First-principles data

hexagonal Hf6RhGa2 [#189] by r²SCAN -> volume of the unit cell (Z = 1) 176.7 Å³
monoclinic SrSb2Co2O7 [#5] by PBE+U -> volume of the unit cell 418.3 Å³, number of formula units Z 2, volume per atom 17.43 Å³
tetragonal BaCu2O2 [#141] by r²SCANh -> volume of the unit cell 328.6 Å³, number of atoms in the cell 20
hexagonal CoNiAs [#189] by MACE-MPA-0 (machine-learned potential) -> volume of the unit cell (9 atoms) 110.9 Å³, volume per atom 12.32 Å³
tetragonal KGaTe2 [#140] by SCAN+rVV10 -> volume of the unit cell 504.6 Å³, number of atoms in the cell 16
B27 titanium monosilicide by PBEsol -> volume of the unit cell (8 atoms) 116.0 Å³
tetragonal Hg5OS4 [#119] by r²SCAN -> volume of the unit cell 481.4 Å³, number of atoms in the cell 20
cubic TaCu2 [#227] by r²SCAN -> volume of the unit cell 324.2 Å³, number of atoms in the cell 24
tetragonal Zr2Tc [#139] by r²SCAN -> volume of the unit cell (Z = 2) 118.8 Å³
Fe2SeTe [P4mm] by rev-vdW-DF2 -> volume of the unit cell 77.41 Å³, number of atoms in the cell 4, volume per atom 19.35 Å³
monoclinic NH4Cu2F5 [#9] by HSE06 -> volume of the unit cell 502.1 Å³, number of atoms in the cell 48
hexagonal MoRu5 [#189] by OFR2 -> volume of the unit cell 82.27 Å³, number of atoms in the cell 6, volume per atom 13.71 Å³
orthorhombic Ni5CuAu3 [#44] by EAM (force field) -> volume of the unit cell 236.0 Å³, number of formula units Z 2
Ga2AlAs3 [Imm2] by PBE -> volume of the unit cell (Z = 2) 286.3 Å³
tetragonal Zr4Ti4ZnAg3 [#107] by SOGGA -> volume of the unit cell (24 atoms) 436.1 Å³, volume per atom 18.17 Å³
HfZnGaAl [Pmmm] by r²SCAN -> volume of the unit cell 64.76 Å³, number of atoms in the cell 4, volume per atom 16.19 Å³
alpha-cristobalite-like CO2 [P41212] by r²SCAN -> volume of the unit cell 89.92 Å³, number of formula units Z 4
tetragonal AuLi2AsS4 [#111] by SevenNet-l3i5 (machine-learned potential) -> volume of the unit cell 175.6 Å³, number of formula units Z 1
trigonal Hf3S3Se2Te [#156] by rVV10 -> volume of the unit cell (9 atoms) 225.7 Å³
cubic Zn2Ge [#225] by PET-OMat-S (machine-learned potential) -> volume of the unit cell (Z = 4) 221.5 Å³
CdHgSe2 [P3m1] by r²SCAN -> volume of the unit cell 469.2 Å³, number of formula units Z 4
tetragonal Be3CaO4 [#121] by r²SCAN+rVV10 -> volume of the unit cell 137.7 Å³, number of formula units Z 2, volume per atom 8.604 Å³
CoAl5 [R-3c] by PBEsol -> volume of the unit cell (hexagonal axes) 516.7 Å³, number of formula units Z 6
monoclinic CsKI2O6 [#6] by PBEsol -> volume of the unit cell 182.8 Å³, number of atoms in the cell 10